Simulation summary

crystal; space group; case; method; remark; result
Ni2PdPtMn2; P4/mmm; 4 GPa; MS1; -; "mean density of states in a window of roughly ±0.2 eV centred on E_F 0.520 states/eV per atom; spin polarization ratio near the Fermi energy -32.53 %; largest local magnetic moment (spin contribution) 3.871 μ_B"
Mn3Si; Pmmn; (001) surface, 4.2 Å film; PBEsol; doubtful: the cells may differ in a second way, such as a distortion that only some of them made, so their differences needn't come from the stated change; "mean density of states in a window of roughly ±0.2 eV centred on E_F 1.113 states/eV per atom; spin polarization ratio near the Fermi energy -21.54 %; largest local magnetic moment (spin contribution) 2.712 μ_B"
YMg2As2; P-3m1; -; PBEsol+SOC; -; mean density of states in a window of roughly ±0.2 eV centred on E_F 0.339 states/eV per atom
MgFePd6; I4mm; -; BEEF-vdW; -; "mean density of states in a window of roughly ±0.2 eV centred on E_F 0.858 states/eV per atom; spin polarization ratio near the Fermi energy -35.77 %; largest local magnetic moment (spin contribution) 3.269 μ_B"
SnHgYb; P6_3mc; (0001) plane strained biaxially by -1%; WC; doubtful; mean density of states in a window of roughly ±0.2 eV centred on E_F 0.654 states/eV per atom
Bi4Sc5Se; Immm; -; MS0; -; mean density of states in a window of roughly ±0.2 eV centred on E_F 0.279 states/eV per atom
Y3N; R-3c; -; vdW-DF-cx; -; mean density of states in a window of roughly ±0.2 eV centred on E_F 1.143 states/eV per atom
BiAgSr; I4_1md; 1 GPa; rVV10; -; mean density of states in a window of roughly ±0.2 eV centred on E_F 0.335 states/eV per atom